| Crystal | Space group | System | Theory | Result | measured |
|---|---|---|---|---|---|
| Li3NpN3 | Pm-3m | - | DFT (r2SCAN) | density 6.20 g/cm³; cohesive energy 4.43 eV/atom | - |
| NbReSi | Pnma | - | DFT (r2SCAN) | density 11.19 g/cm³; energy above competing phases 102 meV/atom; cohesive energy 6.68 eV/atom; states at Fermi level 0.64 per eV per atom | - |
| GaTeCl | P2_13 | - | r2SCAN+rVV10 | density 4.55 g/cm³; cohesive energy 3.07 eV/atom | GaTeCl (phase not stated): density = 4.17 g/cm³ |
| TeSeO4 | Ima2 | - | r2SCAN+rVV10 | density 4.94 g/cm³; energy above competing phases -5 meV/atom; cohesive energy 3.72 eV/atom | TeSeO4 (Cc): density = 4.927 g/cm³ (X-ray diffraction) |
| Na3TaO4 | C2/m | - | DFT (r2SCAN) | density 4.54 g/cm³; cohesive energy 5.30 eV/atom | - |
| LuCuIn | P-62m | - | DFT (r2SCAN) | density 9.87 g/cm³; energy above competing phases -42 meV/atom; cohesive energy 4.00 eV/atom; states at Fermi level 0.32 per eV per atom | - |
| CsFePO4 | Pnma | - | DFT (r2SCAN) | density 3.87 g/cm³; energy above competing phases 15 meV/atom; cohesive energy 5.04 eV/atom | - |
| K2CrSe2 | Immm | - | DFT (r2SCAN) | density 3.39 g/cm³; energy above competing phases 8 meV/atom; cohesive energy 3.16 eV/atom | - |
| BaMnO(BO3) | Pnma | - | r2SCAN+U+rVV10 | density 5.04 g/cm³; energy above competing phases -13 meV/atom | - |
| Ca3Cu4Si2 | C2 | - | DFT (r2SCAN) | density 4.35 g/cm³; energy above competing phases 37 meV/atom; cohesive energy 3.77 eV/atom; states at Fermi level 0.31 per eV per atom | - |
| K2Al2Sb2O7 | P-3m1 | - | DFT-PBE | density 3.46 g/cm³; energy above competing phases -48 meV/atom; cohesive energy 4.89 eV/atom | - |
| CaCO3 | P2_1/c | - | DFT (r2SCAN) | density 2.77 g/cm³; energy above competing phases 7 meV/atom; cohesive energy 6.07 eV/atom | CaCO3 (R-3c): cohesive energy = 2849.3 kJ/mol (298.15 K, enthalpy of atomisation at 298 K); CaCO3 (calcite, R-3c): density = 2.7 g/cm³ |
| KCuO2 | Cmcm | - | DFT (r2SCAN) | density 3.24 g/cm³; energy above competing phases -95 meV/atom; cohesive energy 3.77 eV/atom | - |
| V2ON | R-3m | no spin | DFT-PBE | density 5.94 g/cm³; cohesive energy 6.15 eV/atom; states at Fermi level 0.79 per eV per atom | - |
| Cs2Ni3S4 | Fddd | - | r2SCAN+rVV10 | density 4.46 g/cm³; energy above competing phases -99 meV/atom; cohesive energy 4.08 eV/atom | - |
| Ac2AsO4(N3) | P-1 | - | r2SCAN+rVV10 | density 5.71 g/cm³; energy above competing phases 103 meV/atom; cohesive energy 5.71 eV/atom | - |
| Li2GeSe2S | Cmc21 | - | r2SCAN+rVV10 | density 3.43 g/cm³; energy above competing phases 17 meV/atom; cohesive energy 3.55 eV/atom | - |
| TmPd6CuSb | F-43m | - | DFT (r2SCAN) | density 10.64 g/cm³; energy above competing phases 313 meV/atom; states at Fermi level 0.49 per eV per atom | - |
| NaCaSiO3(OH) | P2_1 | - | r2SCAN+rVV10 | density 2.83 g/cm³; energy above competing phases -11 meV/atom; cohesive energy 5.40 eV/atom | - |
| TlTe2 | Pmmm | - | r2SCAN+rVV10 | density 7.53 g/cm³; energy above competing phases 37 meV/atom; cohesive energy 2.60 eV/atom; states at Fermi level 0.22 per eV per atom | - |
| MgNbF6 | Fm-3m | - | DFT (r2SCAN) | density 3.09 g/cm³; cohesive energy 5.15 eV/atom | - |
| BaRh2Sb2 | I4/mmm | - | r2SCAN+rVV10 | density 7.96 g/cm³; states at Fermi level 0.677 per eV per atom | - |
| LaCoH5 | Immm | - | r2SCAN+rVV10 | density 5.44 g/cm³; energy above competing phases 27 meV/atom; cohesive energy 3.48 eV/atom | - |
| K2SiTe3 | Cmc2_1 | - | DFT (r2SCAN) | density 3.12 g/cm³; energy above competing phases 65 meV/atom; cohesive energy 2.93 eV/atom | - |